formula; symmetry; method; quadrupole coupling size (I) [MHz]; highest NQR line (I) [MHz]
Th2OsI2; R-3m; r2SCAN+rVV10; 94.6; 28.4